First-principles data

C₁₂H₆Li₂O₄ [P2₁/c] by r2SCAN+rVV10 and r2SCAN → electron Frohlich coupling 2.48, electron polaron binding 176 meV, hole Frohlich coupling 2.93, hole polaron binding 213 meV